DFT results

crystal & space group & system & method & remark & result \\
\hline
KReO4 & I41/a & electrons & HSE06 with spin–orbit coupling & - & Seebeck coefficient α for a doping density of 1e+18/cm³ at 900 K -798 uV/K; Seebeck coefficient α for a doping density of 1e+19/cm³ at 900 K -600 uV/K; Seebeck coefficient α for a doping density of 1e+20/cm³ at 900 K -402 uV/K; Seebeck coefficient α for a doping density of 1e+21/cm³ at 900 K -212 uV/K \\
lead oxide (Pb$_{3}$O$_{4}$) & P4$_{2}$/mbc, #135 & conduction-band electrons & HSE06 with spin–orbit coupling & - & Seebeck coefficient α for a doping density of 1e+18/cm³ at 900 K -513 uV/K; Seebeck coefficient α for a doping density of 1e+19/cm³ at 900 K -317 uV/K; Seebeck coefficient α for a doping density of 1e+20/cm³ at 900 K -142 uV/K \\
NaBC$_{6}$H$_{3}$F$_{5}$ & P2$_{1}$, #4 & conduction-band electrons & r²SCAN with spin–orbit coupling & - & Seebeck coefficient α for a doping density of 1e+18/cm³ at 900 K -586 uV/K; Seebeck coefficient α for a doping density of 1e+19/cm³ at 900 K -388 uV/K; Seebeck coefficient α for a doping density of 1e+20/cm³ at 900 K -196 uV/K \\
N-Nb$_{2}$O$_{5}$ & - & holes & r²SCAN with spin–orbit coupling & The holes are so heavy that they may hop rather than move in bands, which the calculation assumes & Seebeck coefficient α for a doping density of 1e+18/cm³ at 900 K 790 uV/K; Seebeck coefficient α for a doping density of 1e+19/cm³ at 900 K 592 uV/K; Seebeck coefficient α for a doping density of 1e+20/cm³ at 900 K 393 uV/K; Seebeck coefficient α for a doping density of 1e+21/cm³ at 900 K 192 uV/K \\
rubidium terbium sulfide (RbTbS$_{2}$) & R$\bar{3}$m, #166 & conduction-band electrons & DFT-HSE06 & - & Seebeck coefficient α for a doping density of 1e+18/cm³ at 900 K -672 uV/K; Seebeck coefficient α for a doping density of 1e+19/cm³ at 900 K -474 uV/K; Seebeck coefficient α for a doping density of 1e+20/cm³ at 900 K -280 uV/K; Seebeck coefficient α for a doping density of 1e+21/cm³ at 900 K -112 uV/K \\
beryllium phosphide (BeP$_{2}$) & P4$_{1}$2$_{1}$2, #92 & holes & HSE06 with spin–orbit coupling & - & Seebeck coefficient α for a doping density of 1e+18/cm³ at 900 K 706 uV/K; Seebeck coefficient α for a doping density of 1e+19/cm³ at 900 K 508 uV/K; Seebeck coefficient α for a doping density of 1e+20/cm³ at 900 K 314 uV/K; Seebeck coefficient α for a doping density of 1e+21/cm³ at 900 K 149 uV/K \\
BaF$_{6}$Sn & R-3 & conduction electrons & r²SCAN with spin–orbit coupling & - & Seebeck coefficient α for a doping density of 1e+18/cm³ at 900 K -582 uV/K; Seebeck coefficient α for a doping density of 1e+19/cm³ at 900 K -384 uV/K; Seebeck coefficient α for a doping density of 1e+20/cm³ at 900 K -196 uV/K; Seebeck coefficient α for a doping density of 1e+21/cm³ at 900 K -60 uV/K \\
Y$_{2}$Be$_{2}$GeO$_{7}$ & P$\bar{4}$2$_{1}$m, #113 & holes & r²SCAN with spin–orbit coupling & The holes are so heavy that they may hop rather than move in bands, which the calculation assumes & Seebeck coefficient α for a doping density of 1e+18/cm³ at 900 K 878 uV/K; Seebeck coefficient α for a doping density of 1e+19/cm³ at 900 K 680 uV/K; Seebeck coefficient α for a doping density of 1e+20/cm³ at 900 K 481 uV/K; Seebeck coefficient α for a doping density of 1e+21/cm³ at 900 K 283 uV/K \\
cesium bismuth oxide (CsBiO$_{2}$) & C2/c, #15 & conduction-band electrons & HSE06 with spin–orbit coupling & - & Seebeck coefficient α for a doping density of 1e+18/cm³ at 900 K -714 uV/K; Seebeck coefficient α for a doping density of 1e+19/cm³ at 900 K -516 uV/K; Seebeck coefficient α for a doping density of 1e+20/cm³ at 900 K -319 uV/K; Seebeck coefficient α for a doping density of 1e+21/cm³ at 900 K -129 uV/K \\
BaVO$_{2}$(PO$_{4}$) & P2$_{1}$/c, #14 & holes & r²SCAN with spin–orbit coupling & - & Seebeck coefficient α for a doping density of 1e+18/cm³ at 900 K 797 uV/K; Seebeck coefficient α for a doping density of 1e+19/cm³ at 900 K 598 uV/K; Seebeck coefficient α for a doping density of 1e+20/cm³ at 900 K 400 uV/K; Seebeck coefficient α for a doping density of 1e+21/cm³ at 900 K 207 uV/K \\
K3HSe2O8 & C2/c & holes & r²SCAN with spin–orbit coupling & The holes are so heavy that they may hop rather than move in bands, which the calculation assumes & Seebeck coefficient α for a doping density of 1e+18/cm³ at 900 K 830 uV/K; Seebeck coefficient α for a doping density of 1e+19/cm³ at 900 K 632 uV/K; Seebeck coefficient α for a doping density of 1e+20/cm³ at 900 K 434 uV/K; Seebeck coefficient α for a doping density of 1e+21/cm³ at 900 K 237 uV/K \\
low quartz (SiO$_{2}$) & - & conduction-band electrons & HSE06 with spin–orbit coupling & - & Seebeck coefficient α for a doping density of 1e+18/cm³ at 900 K -546 uV/K; Seebeck coefficient α for a doping density of 1e+19/cm³ at 900 K -349 uV/K; Seebeck coefficient α for a doping density of 1e+20/cm³ at 900 K -165 uV/K \\
K$_{2}$Cd(N$_{3}$)$_{4}$ & C2/m, #12 & holes & HSE06 with spin–orbit coupling & - & Seebeck coefficient α for a doping density of 1e+18/cm³ at 900 K 805 uV/K; Seebeck coefficient α for a doping density of 1e+19/cm³ at 900 K 607 uV/K; Seebeck coefficient α for a doping density of 1e+20/cm³ at 900 K 409 uV/K; Seebeck coefficient α for a doping density of 1e+21/cm³ at 900 K 212 uV/K \\
rock-salt RbBr & Fm$\bar{3}$m, #225 & conduction-band electrons & r²SCAN with spin–orbit coupling & - & Seebeck coefficient α for a doping density of 1e+18/cm³ at 900 K -513 uV/K; Seebeck coefficient α for a doping density of 1e+19/cm³ at 900 K -317 uV/K; Seebeck coefficient α for a doping density of 1e+20/cm³ at 900 K -140 uV/K \\
Sr$_{2}$NCl & R$\bar{3}$m, #166 & holes & r²SCAN with spin–orbit coupling & The holes are so heavy that they may hop rather than move in bands, which the calculation assumes & Seebeck coefficient α for a doping density of 1e+18/cm³ at 900 K 965 uV/K; Seebeck coefficient α for a doping density of 1e+19/cm³ at 900 K 766 uV/K; Seebeck coefficient α for a doping density of 1e+20/cm³ at 900 K 568 uV/K; Seebeck coefficient α for a doping density of 1e+21/cm³ at 900 K 369 uV/K \\
CsAuCl4 & C2/c & electrons & HSE06 with spin–orbit coupling & - & Seebeck coefficient α for a doping density of 1e+18/cm³ at 900 K -759 uV/K; Seebeck coefficient α for a doping density of 1e+19/cm³ at 900 K -561 uV/K; Seebeck coefficient α for a doping density of 1e+20/cm³ at 900 K -362 uV/K; Seebeck coefficient α for a doping density of 1e+21/cm³ at 900 K -160 uV/K \\
Sr(OH)$_{2}$ & Pnma, #62 & holes & HSE06 with spin–orbit coupling & - & Seebeck coefficient α for a doping density of 1e+18/cm³ at 900 K 842 uV/K; Seebeck coefficient α for a doping density of 1e+19/cm³ at 900 K 644 uV/K; Seebeck coefficient α for a doping density of 1e+20/cm³ at 900 K 446 uV/K; Seebeck coefficient α for a doping density of 1e+21/cm³ at 900 K 251 uV/K \\
RhSbP & P21/c & electrons & r²SCAN with spin–orbit coupling & The undoped crystal's own electrons and holes change the coefficient by 10 μV/K or more up to 10¹⁹ per cm³ at 600 K and up to 10²⁰ at 900 K, and the second set's often at heavier doping and lower temperature too. Those values, of which some even have their sign reversed, hang on the gap, and on giving electrons and holes the same relaxation time. r2SCAN usually makes a gap too narrow. HSE06 gives these bands a gap of 0.71 eV & Seebeck coefficient α for a doping density of 1e+18/cm³ at 900 K 103 uV/K; Seebeck coefficient α for a doping density of 1e+19/cm³ at 900 K -65 uV/K; Seebeck coefficient α for a doping density of 1e+20/cm³ at 900 K -345 uV/K; Seebeck coefficient α for a doping density of 1e+21/cm³ at 900 K -183 uV/K \\
BaSrInNbO$_{6}$ & F$\bar{4}$3m, #216 & conduction-band electrons & r²SCAN with spin–orbit coupling & - & Seebeck coefficient α for a doping density of 1e+18/cm³ at 900 K -865 uV/K; Seebeck coefficient α for a doping density of 1e+19/cm³ at 900 K -666 uV/K; Seebeck coefficient α for a doping density of 1e+20/cm³ at 900 K -468 uV/K; Seebeck coefficient α for a doping density of 1e+21/cm³ at 900 K -270 uV/K \\
zinc aluminum fluoride (ZnAlF$_{5}$) & Immm, #71 & holes & r²SCAN with spin–orbit coupling & The holes are so heavy that they may hop rather than move in bands, which the calculation assumes & Seebeck coefficient α for a doping density of 1e+18/cm³ at 900 K 876 uV/K; Seebeck coefficient α for a doping density of 1e+19/cm³ at 900 K 678 uV/K; Seebeck coefficient α for a doping density of 1e+20/cm³ at 900 K 480 uV/K; Seebeck coefficient α for a doping density of 1e+21/cm³ at 900 K 283 uV/K \\
Cs$_{3}$Bi intermetallic & Fm$\bar{3}$m, #225 & conduction-band electrons & HSE06 with spin–orbit coupling & - & Seebeck coefficient α for a doping density of 1e+18/cm³ at 900 K -248 uV/K; Seebeck coefficient α for a doping density of 1e+19/cm³ at 900 K -208 uV/K; Seebeck coefficient α for a doping density of 1e+20/cm³ at 900 K -86 uV/K \\
silver gallium telluride (AgGaTe$_{2}$) & I$\bar{4}$2d, #122 & conduction-band electrons & HSE06 with spin–orbit coupling & - & Seebeck coefficient α for a doping density of 1e+18/cm³ at 900 K -362 uV/K; Seebeck coefficient α for a doping density of 1e+19/cm³ at 900 K -186 uV/K; Seebeck coefficient α for a doping density of 1e+20/cm³ at 900 K -111 uV/K \\
ordered In$_{0.5}$Al$_{0.5}$N & I$\bar{4}$2d, #122 & holes & r²SCAN with spin–orbit coupling & - & Seebeck coefficient α for a doping density of 1e+18/cm³ at 900 K 830 uV/K; Seebeck coefficient α for a doping density of 1e+19/cm³ at 900 K 632 uV/K; Seebeck coefficient α for a doping density of 1e+20/cm³ at 900 K 435 uV/K; Seebeck coefficient α for a doping density of 1e+21/cm³ at 900 K 248 uV/K \\
tantalum iridium silicide (TaIrSi) & Pnma, #62 & holes & r²SCAN with spin–orbit coupling & The undoped crystal's own electrons and holes change the coefficient by 10 μV/K or more up to 10²¹ per cm³ at 300 K, up to 10²¹ at 600 K and up to 10²¹ at 900 K, and the second set's often at heavier doping and lower temperature too. Those values, of which some even have their sign reversed, hang on the overlap, and on giving electrons and holes the same relaxation time. HSE06 gives these bands no gap & Seebeck coefficient α for a doping density of 1e+18/cm³ at 900 K -5 uV/K; Seebeck coefficient α for a doping density of 1e+19/cm³ at 900 K -5 uV/K; Seebeck coefficient α for a doping density of 1e+20/cm³ at 900 K -4 uV/K; Seebeck coefficient α for a doping density of 1e+21/cm³ at 900 K 1 uV/K \\